HSE06 gives GaMg6Zn (space group Pm-3) a formation energy per atom of -0.03 eV/atom.

r2SCAN predicts that B4WY (space group Pbam) has a formation energy per atom of -0.64 eV/atom.

SOGGA11 gives CaRuZn2 (space group P4/mmm) a formation energy per atom of 0.01 eV/atom.

r²SCAN+rVV10 gives C6H15N3O9 (space group P2_1) a formation energy per atom of -0.62 eV/atom.

RPA@r²SCAN gives ScAgCuAl (space group F-43m) a formation energy per atom of -0.33 eV/atom.

r2SCAN predicts that DyLa3O6 (space group R-3) has a formation energy per atom of -3.73 eV/atom.

r2SCAN predicts that NbB (space group Pnma) has a formation energy per atom of -0.85 eV/atom.

r²SCAN+U gives AsCoNaO4 (space group R-3) a formation energy per atom of -1.65 eV/atom.

LDA gives Br4Cs2I2Te (space group I4/mmm) (remark: doubtful: it includes the strain energy of another functional's geometry) a formation energy per atom of -1.30 eV/atom.

r²SCAN+rVV10 gives C18H12Cl3OP (space group P-1) a formation energy per atom of -0.10 eV/atom.

HSE06 gives Mg3Te2Cl2 (space group I213) a formation energy per atom of -1.33 eV/atom.

r2SCAN gives Ga3Ge2Sr3 (space group Cmcm) a formation energy per atom of -0.61 eV/atom.

r2SCAN predicts that Ge2Mn3Sn (space group P6/mmm) has a formation energy per atom of -0.07 eV/atom.

PBEsol predicts that Ta2W2Re (space group I4/mmm) has a formation energy per atom of -0.25 eV/atom.

HSE06 gives ordered Fe2CoSi0.75Ge0.25 (space group P-43m) (remark: doubtful: it includes the strain energy of another functional's geometry) a formation energy per atom of -0.19 eV/atom.

optB88-vdW predicts that Ba2PbF6 (space group Immm) has a formation energy per atom of -3.81 eV/atom.